With r2SCAN, we obtain for the Y–Ga complex (YHf–GaHf) in HfZrO4 in Pc (ordered alloy) (remark: the host may rearrange around Ga_Hf–Y_Hf(+2); the host may rearrange around Ga_Hf(+1); the host may rearrange around Y_Hf(+1)) an Eb for (Ga_Hf–Y_Hf)•• from Ga_Hf• + Y_Hf• (> 0 is attractive) of 0.46 eV.

Calculations on orthorhombic Rb3AsSe4 in Pnma (temperature: 300 K) with r²SCAN+rVV10 yield a frequency ω at which the normalized cumulative κL reaches 50% of 20 cm^-1 and a frequency ω at which the normalized cumulative κL reaches 90% of 60 cm^-1.

With SevenNet-0 (machine-learned potential), we obtain for tetragonal Mg2CdZn2S5 in I-4m2 a V/N of 22.5 Å³ per atom.

With r²SCAN+rVV10, we obtain for amorphous Ti20.3Zr13O66.7 (remark: a learned potential made the glass) a phonon heat capacity Cv(100 K) in the harmonic approximation of 0.207 J g⁻¹ K⁻¹, a phonon heat capacity Cv(150 K) in the harmonic approximation of 0.336 J g⁻¹ K⁻¹, a phonon heat capacity Cv(200 K) in the harmonic approximation of 0.438 J g⁻¹ K⁻¹, a phonon heat capacity Cv(250 K) in the harmonic approximation of 0.514 J g⁻¹ K⁻¹, a phonon heat capacity Cv(300 K) in the harmonic approximation of 0.570 J g⁻¹ K⁻¹ and a phonon heat capacity Cv(400 K) in the harmonic approximation of 0.642 J g⁻¹ K⁻¹.

With r2SCAN, we obtain for tetragonal Ti8Co2PdSb4 in I-42m a N(EF) of 0.53 per eV per atom.

With r2SCAN, we obtain for orthorhombic CaTa2F11 in Ibam a mean Bader basin volume V_Bader of Ca of 11.4 Å3, a mean Bader basin volume V_Bader of Ta of 9.6 Å3 and a mean Bader basin volume V_Bader of F of 14.3 Å3.

With r2SCAN, we obtain for a neutral Sb-on-P antisite (SbP) (site 3 of 3) in monoclinic GaAlPSb in Pm (24-atom supercell) a mean radial shift ⟨Δr⟩ of the defect's first neighbours (negative if inward) of 0.178 Å and a largest atomic shift in the host crystal of 0.247 Å.

With r2SCAN, we obtain for tetragonal La2Ag4ZnAl3 in P-4m2 a C11 of 122 GPa, a C12 of 43.8 GPa, a C13 of 74.5 GPa, a C33 of 94.3 GPa, a C44 of 33.3 GPa and a C66 of 18.3 GPa.

With r2SCAN, we obtain for hexagonal Cr3AlC2 in P63/mmc a percent expansion of the a axis for 1% volume expansion of 0.34 and a Δc/c (%) per 1% ΔV/V of 0.32.

With r²SCAN+U, we obtain for rhombohedral SrCr2SnO6 in R3 an n-type DOS effective mass of 0.66 m_e, a Nc at 300 K of 1.3e+19 cm^-3, an energy separation to the next conduction band of the same spin of 0.51 eV, a hole mass of 11 m_e, a valence-band density-of-states effective mass of 16 m_e and a Nv at 300 K of 1.6e+21 cm^-3.

With r2SCAN, we obtain for La2Au3Sn in Pmm2 a V/N of 25.2 Å³ per atom.

With r²SCAN+U, we obtain for trigonal MnGeTeO6 in P-31c a K/G of 2.09, a longitudinal wave speed cL of 6.33 km s⁻¹, a transverse elastic wave velocity vt of 3.42 km s⁻¹, a Debye-averaged speed of sound of 3.81 km s⁻¹, a θ_Debye of 505 K and a κ_min of 1.4 W/m-K.

Calculations on a film of Nb3Te(100) on LaN(100) with r²SCAN+rVV10 yield a minimum distance across the interface d_min of 1.97 Å and an interfacial dipole of 1.41 eV.

Calculations on Y2Sc2AlN5 in Immm with PBEsol yield a lowest zone-center optical phonon frequency (negative if imaginary) of -259.0 cm^-1.

With r2SCAN, we obtain for monoclinic Y6N7 in Cm a mass density of 5.63 g/cm³, an atomization energy per atom of 6.16 eV per atom and a DOS at EF of 0.152 per eV per atom.

With r²SCAN+rVV10, we obtain for tetragonal YZrSb in P4/nmm an electric field gradient Vzz at Y of -4.92 ×10²¹ V/m², a η of the EFG at Y of 0.00, an electric field gradient Vzz at Zr of 2.26 ×10²¹ V/m², a η of the EFG at Zr of 0.00, a magnitude of CQ(Zr) of 9.61 MHz and a highest NQR transition frequency for Zr of 2.88 MHz.

Calculations on Fe3Ir in R-3m with r2SCAN yield a volume-normalised absorption cross-section of a small spherical particle in water over 400–700 nm of 14 μm²/μm³ and a volume-normalised absorption cross-section of a small spherical particle in water over 700–1350 nm of 4.4 μm²/μm³.

Calculations on RbLi2As in Pmmn with HSE06 yield a theoretical electronic band gap of 1.31 eV.

With HSE06, we obtain for a neutral F interstitial in LiCaGaF6 in P312 (27-atom cell, from the pure elements) an E_f of 1.19 eV.

Calculations on monoclinic Y2Pd2Cu3 in C2/m with r2SCAN yield a C44 of 54.2 GPa, a C55 of 29.3 GPa, a C66 of 31.1 GPa, a C15 of -12.7 GPa, a C25 of -2.3 GPa and a C35 of 4.3 GPa.

With r2SCAN, we obtain for In substituting for Si at the Ti5Si3(0001)/Si(111) interface (1.95 × 10¹⁴ atoms per square centimeter) (remark: another sort of site lies lower; an idealized interface; this method failed its lab check) a change in n-type Schottky barrier height (doped − undoped) of 0.02 eV.

Calculations on monoclinic Sr2ZnSn3 in Cm with r2SCAN yield a N(EF) of 0.27 per eV per atom.

Calculations on orthorhombic SrRh2Cu3 in Cmcm with r2SCAN yield a mean Bader effective charge QB of Sr of 1.41 e, a mean Bader effective charge QB of Rh of -0.58 e and a mean Bader effective charge QB of Cu of -0.08 e.

With PBEsol, we obtain for tetragonal BaPdZn2Si in I4mm ([110]–[001] shear strain: +4.5%) a near-Fermi-level density of states (DOS, window half-width ≈ 0.2 eV) of 0.455 states/eV per atom, an energy difference ΔE with respect to the unstrained lattice of 4.459 meV per atom and a shearing stress of 1.623 GPa.

Calculations on Ti5TaC5 in C2/m with r2SCAN yield a lightness (L*) of 73, a colour parameter a* of 3, a b* value of 3 and a chroma in the CIE L*a*b* colour space of 4.

Calculations on orthorhombic VMn2B4 in Immm (j: 0.4, double counting: fixed, bands: pbesol, kelvin: 600) with PBEsol+DMFT at 600 K with J = 0.4 eV and a fixed double counting, paramagnetic yield a DMFT-calculated electronic gap of the paramagnet of 0.0 eV, a ratio of the DMFT effective mass to the band mass of 1.75, a DMFT electronic specific heat coefficient per formula unit of 36.5 mJ/(mol K²), a largest long-lived local moment along one axis in paramagnetic DMFT of 0.71 μB and a maximum root-mean-square z component of the instantaneous local moment in DMFT of 1.87 μB.

With r²SCAN+rVV10, we obtain for orthorhombic Pr4O3I4 in Pmm2 a hole effective mass along the a axis of 3.9 m_e, a mh* along b of 12 m_e and a hole effective mass along the c axis of 30 m_e.

Calculations on rhombohedral Ba7Fe(BO3)6 in R-3 (temperature: 300 K) with r²SCAN+U (remark: metallic, and in good metals electrons carry most of the heat; the lattice part leaves out scattering by electrons, so may be too high) yield a phonon thermal conductivity along the a axis of 1.0 W/m-K, a lattice contribution to the b-axis thermal conductivity of 1.0 W/m-K and a κL along c of 1.1 W/m-K.

Calculations on trigonal NiAl2Si in P-3m1 with r2SCAN yield an absorptive part of the interband relative permittivity at 3 eV of 14 and an absorptive part of the interband relative permittivity at 5 eV of 9.0.

With r2SCAN, we obtain for ScNb3Mo2N6 in P-6 a shear elastic modulus of 232 GPa and a tensile modulus of 562 GPa.

Calculations on C5Si3 in Cm with PET-OMAD-S (machine-learned potential) (remark: without LO-TO splitting) yield a highest Γ-point phonon frequency of 993 cm^-1.

With r2SCAN, we obtain for La2Ni7Al3 in P2/m a N(EF) of 0.66 per eV per atom.